First-principles data

r2SCAN meta-GGA predicts that PdTe2 [Fd-3m] has a centre of the filled Pd d states of -4.11 eV.